1. TiRhCuGa (space group #216): DFT-r2SCAN states at the Fermi level 0.75 per eV per atom
2. La₃YPt₄ (space group #2): DFT-r2SCAN states at the Fermi level 0.68 per eV per atom
3. Mg2ZrNi (space group P4mm): DFT-r2SCAN states at the Fermi level 0.66 per eV per atom
4. RhAgIn2 (space group P4/mmm): DFT-r2SCAN states at the Fermi level 0.52 per eV per atom
5. V4Cr2Ge3C3 (space group C2/c): DFT-r2SCAN states at the Fermi level 0.62 per eV per atom
6. La₅Al₂Sn₂ (space group #64): DFT-r2SCAN states at the Fermi level 0.67 per eV per atom
7. Li₄AgCu₃F₁₂ (space group #204): r²SCAN+U states at the Fermi level 0.48 per eV per atom
8. Ti₃Ni₂Si₄ (space group #12): DFT-r2SCAN states at the Fermi level 0.44 per eV per atom
9. Sc2NiSn (space group P21/m): DFT-r2SCAN states at the Fermi level 0.35 per eV per atom
10. La₂Pt₉In (space group #65): DFT-r2SCAN states at the Fermi level 0.51 per eV per atom
11. In₄Ga₅Bi (space group #59): DFT-r2SCAN states at the Fermi level 0.36 per eV per atom
12. Hf₄Zn₃Al (space group #25): DFT-r2SCAN states at the Fermi level 0.65 per eV per atom